Calculated properties

| compound | space group | system | functional | result |
|---|---|---|---|---|
| InIrHfMg | P4mm, no. 99 | - | r2SCAN meta-GGA | field gradient Vzz (Mg) 0.64 ×10²¹ V/m²; field gradient's asymmetry (Mg) 0.00; quadrupole coupling size (Mg) 3.10 MHz; highest NQR line (Mg) 0.931 MHz; field gradient Vzz (Hf) 13.2 ×10²¹ V/m²; field gradient's asymmetry (Hf) 0.00 |
| PbSn4GeSi2 | Cm, no. 8 | +3% biaxial strain in the (001) plane | HSE06 hybrid DFT | calculated band gap 0.00 eV |
| ZnMgPb2Te4 | Pmmm, no. 47 | - | BLYP | density of states within about 0.2 eV of the Fermi level 0.226 states/eV per atom |
| ZrCoZnAl | F-43m | - | r2SCAN meta-GGA | reflectance (450 nm) 49 %; reflectance (550 nm) 51 %; reflectance (633 nm) 50 %; reflectance (650 nm) 50 % |